DFT results

Meep, on r2SCAN+rVV10 predicts that Hg3TaW2S6 [Amm2] (gap: HSE06, wavelength: 193, period: 100, width: 30, height: 150) has a wire-grid extinction ratio at 193 nm of 25.6 dB and a wire-grid transmittance at 193 nm of 29 %.

r2SCAN+rVV10 gives LiSrSeCl [R-3m] a quadrupole coupling size (Sr) of 17.3 MHz, a highest NQR line (Sr) of 2.88 MHz, a field gradient Vzz (Se) of -1.66 ×10²¹ V/m², a field gradient's asymmetry (Se) of 0.00, a field gradient Vzz (Cl) of -0.80 ×10²¹ V/m² and a field gradient's asymmetry (Cl) of 0.00.

r²SCAN predicts that NbAsO4 [Pna21] has a computed band gap of 3.26 eV.

r²SCAN gives GdCu2P2 [I4/mmm] (remark: doubtful: it includes the strain energy of another functional's geometry) a formation energy of -0.72 eV per atom.

r2SCAN+rVV10 predicts that C28H32CdN2O4P2S4 [P-1] has an elastic constant (C45) of -1.2 GPa, an elastic constant (C46) of -0.2 GPa and an elastic constant (C56) of -1.1 GPa.

r2SCAN with HSE06 band edges gives Cd2SeTe(110) contacted by Mo (remark: this method failed a lab check: a barrier's change between two contacts on one III–V crystal; this method failed a lab check: a barrier's change between two nitrides or other such compounds on Si or Ge) an electron barrier of -0.400 eV and a hole barrier of 1.50 eV.

r²SCAN gives YAlGe [I4/mmm] a formation energy of -0.69 eV per atom.

r²SCAN gives MgCr2Se4 [Fd-3m] an isochoric specific heat at 298 K of 0.364 J/(g K).

HSE06 with spin–orbit coupling predicts that electron carriers in Sr2SnSeS3 [Ama2] has a Seebeck coefficient at 900 K (doping 1e+18 per cm³) of -592 μV/K, a Seebeck coefficient at 900 K (doping 1e+19 per cm³) of -396 μV/K, a Seebeck coefficient at 900 K (doping 1e+20 per cm³) of -216 μV/K and a Seebeck coefficient at 900 K (doping 1e+21 per cm³) of -84 μV/K.

HSE06 predicts that interstitial H in beta-AgVO3 [Cm] has a transition level above valence band (+1/0) of 1.20 eV and a transition level below conduction band (+1/0) of 1.65 eV.

r²SCAN predicts that La2Ni4Sn3Sb [P-4m2] has an absorption of a small sphere in water (400 to 700 nm) of 18 μm²/μm³ and an absorption of a small sphere in water (700 to 1350 nm) of 8.1 μm²/μm³.

r²SCAN gives Gd6Zn23 [Fm-3m] an elastic constant (C11) of 127 GPa, an elastic constant (C12) of 58.1 GPa and an elastic constant (C44) of 53.9 GPa.

r²SCAN predicts that Mo3S3I [R-3] has a magnetic moment of 0.11 μB per atom.

optB88-vdW+U predicts that Ag2ZnSiTe4 [I-4] has a computed smallest direct gap of 0.490 eV.

r²SCAN gives Cu3ZnAl2 [Immm] a formation energy of -0.19 eV per atom.

PBEsol predicts that Mg substituting for In (site 4 of 4) in In2SiO5 [P-1] (1 in 8) has a net spin moment of the cell of 0.908 μB and a largest spin moment on one atom of 0.113 μB.

r²SCAN predicts that Cs2KRhF6 [Fm-3m] has a field gradient Vzz (Cs) of 0.00 ×10²¹ V/m², a field gradient Vzz (K) of 0.00 ×10²¹ V/m², a field gradient Vzz (Rh) of 0.00 ×10²¹ V/m², a field gradient Vzz (F) of 13.8 ×10²¹ V/m² and a field gradient's asymmetry (F) of 0.00.

r2SCAN+rVV10 predicts that Ba5In4Bi5 [P4nc] has an elastic constant (C11) of 60.3 GPa, an elastic constant (C12) of 29.2 GPa, an elastic constant (C13) of 19.9 GPa, an elastic constant (C33) of 51.9 GPa, an elastic constant (C44) of 9.3 GPa and an elastic constant (C66) of 18.4 GPa.

r²SCAN gives the La2TiVN5(100) surface [Cmc21] (outermost layer La2TiVN5, subsurface La2TiVN5, from the bulk band edges) a surface ionization energy of 3.40 eV.

r²SCAN predicts that Y4PdGa3 [Pmm2] has a states at the Fermi level per eV per atom of its element (Y 4d) of 0.90, a states at the Fermi level per eV per atom of its element (Pd 4d) of 0.18, a states at the Fermi level per eV per atom of its element (Ga 4s) of 0.014 and a states at the Fermi level per eV per atom of its element (Ga 4p) of 0.53.

r²SCAN gives Hf2CrAl [P4/mmm] a computed band gap of 0.00 eV.

HSE06 gives Nb4AgSnC2 [P-6m2] a density of states within about 0.4 eV of the Fermi level of 0.429 states/eV per atom.

r²SCAN predicts that D019 MoCo3 [P63/mmc] (at 300 K) (remark: metallic, and in good metals electrons carry most of the heat; the lattice part leaves out scattering by electrons, so may be too high) has a lattice thermal conductivity of 27 W/(m K), an isotopically pure lattice thermal conductivity of 30 W/(m K), a lattice thermal conductivity in 100 nm grains of 19 W/(m K), a lattice thermal diffusivity of 8.2 mm²/s, an isochoric heat capacity of 3.29 MJ/(m³ K) and a heat capacity weighted anharmonic linewidth percent of frequency of 0.31.

HSE06 with spin–orbit coupling gives positive charge carriers (holes) in wurtzite-stannite CZTS a Seebeck coefficient at 600 K (doping 1e+18 per cm³) of 632 μV/K, a Seebeck coefficient at 600 K (doping 1e+19 per cm³) of 436 μV/K, a Seebeck coefficient at 600 K (doping 1e+20 per cm³) of 252 μV/K and a Seebeck coefficient at 600 K (doping 1e+21 per cm³) of 113 μV/K.

r²SCAN predicts that Ti4GaSiN2 [P-6m2] has a shear modulus of 119 GPa, a Young's modulus of 292 GPa, a Poisson ratio of 0.23, a density of 5.23 g/cm³, a hydrostatic bulk modulus of 181 GPa and a universal anisotropy index of 0.15.

r²SCAN predicts that VNiRuRh [Pmmm] has a unscreened plasma energy of free electrons of 5.17 eV, a least unscreened plasma energy over polarisations of 4.44 eV, a lowest plasmon of 9.48 eV, a plasmonic quality −ε1/ε2 at 633 nm of 0.31, a sunlight absorbed by an opaque piece of 28 % and a daylight through a 10 nm film of 8 %.

r²SCAN predicts that MgTaIr2 [I4/mmm] has a lattice constant a of 4.218 Å, a lattice constant c of 6.920 Å, a density of 15.91 g/cm³ and a mean distance to the nearest neighbour of 2.728 Å.

r2SCAN+rVV10 gives Zn3BeTe4 [I-42m] (at 600 K) a lattice thermal conductivity within one 100 nm grain (a) of 3.4 W/(m K), a lattice thermal conductivity within one 100 nm grain (b) of 3.4 W/(m K) and a lattice thermal conductivity within one 100 nm grain (c) of 2.9 W/(m K).

r²SCAN gives Pd2PtAg [R-3m] an interband ε2 (3 eV) of 11 and an interband ε2 (5 eV) of 4.5.

HSE06 gives Sc at the Ga position neighboring a F interstitial defect in gallium nitride (GaN) (remark: Sc_Ga–F_i(+1) can rearrange into a lower defect; Sc_Ga–F_i can rearrange into a lower defect; the host may rearrange around Sc_Ga–F_i(+1); F_i can rearrange into a lower defect) a binding energy (positive if they attract) (Fermi level at the valence band's top) of 0.46 eV.

r²SCAN gives SrMg3SiN4 [I41/a] an electrons per atom (filled shells, Si 3p) of 1.1, a band centre from the valence band top (filled shells, Si 3p) of -3.73 eV, an electrons per atom (filled shells, N 2p) of 4.9 and a band centre from the valence band top (filled shells, N 2p) of -2.04 eV.

DD-RSH-CAM gives P at the Se position in hafnium triselenide (HfSe3) [P21/m] (site multiplicity 2, Wyckoff letter e, coordinates 0.61 0.25 0.83) a transition level above valence band (0/-1) of 0.55 eV and a transition level below conduction band (0/-1) of 0.46 eV.